Computed values

triclinic CaAgW2O8 (P-1); r2SCAN meta-GGA; separation of the two highest valence bands in the VBM spin channel 0.98 eV
monoclinic ordered Cs1.5Na0.5US3 (C2/m); r2SCAN+rVV10; plasma frequency ω_p 0.34 eV; rms band velocity at the Fermi level 1.12 ×10⁵ m/s; λ × ρ_0 495 ×10⁻¹⁶ Ω m²; ω_p,min 0.07 eV; maximum Drude plasma frequency 0.47 eV; ρλ product along the best axis 274 ×10⁻¹⁶ Ω m²